Computed values

[HSE06] PtMnP (P4/nmm): calculated bandgap = 0.0 eV
[r2SCAN] La2PdAl6Si4 (R-3m): bare Drude plasma energy = 3.58 eV, minimum unscreened plasma energy over polarizations = 1.99 eV, lowest plasmon frequency = 14.75 eV, solar absorptance of an opaque sample = 50 %, T_lum (film thickness 10 nm) = 25 %, width of the hyperbolic region = 0.00 eV
[r2SCAN+U] UPbLi2Br8 (P-1): effective density of states in the valence band at 300 K = 4.4e+19 per cm³, separation of the two highest valence bands in the VBM spin channel = 0.11 eV, absolute energy difference between the majority- and minority-spin VBMs = 0.21 eV
[r2SCAN] AgNaF5 (C2/c): Ag 4d partial density of states at the Fermi level per eV per Ag atom = 0.15, F 2p partial density of states at the Fermi level per eV per F atom = 0.039
[r2SCAN+rVV10] rhodium tetrafluoride (RhF4) (Cmmm): E_above_hull = 63 meV/atom, cohesion energy = 3.48 eV per atom, ρ_calc = 4.84 g/cc
[r2SCAN+rVV10] CaTeSe2 (P4/mmm): interband part of Im ε(ω) at a photon energy of 0.5 eV = 27, interband part of Im ε(ω) at a photon energy of 0.75 eV = 6.2, interband part of Im ε(ω) at a photon energy of 1 eV = 2.3, interband part of Im ε(ω) at a photon energy of 1.25 eV = 1.2, interband part of Im ε(ω) at a photon energy of 1.5 eV = 0.67, interband part of Im ε(ω) at a photon energy of 2 eV = 0.25
[r2SCAN] TiSc2Ag2S6 (P-31m): E_above_hull = 18 meV/atom, cohesion energy = 4.73 eV per atom, ρ_calc = 4.20 g/cc
[HSE06] KNaCd2Bi2 (P4mm): wavenumber of the lowest-lying optical phonon at the Brillouin zone centre (negative if imaginary) = 27.79 cm^-1